With r2SCAN+rVV10, we obtain for vacancy-ordered double perovskite Rb$_2$PdBr$_6$ a pressure dependence of the mean index of refraction d⟨n⟩/dP of 107.65 10⁻³ per GPa, a max. stress optical coefficient (SOC) of 91.9 per TPa, a maximum acousto-optic figure of merit M$_2$ for longitudinal waves of 508.8 10⁻¹⁵ s³/kg and a highest value of the Brillouin figure n⁷p²/(ρv) of 2367.9 10⁻⁹ m² s/kg.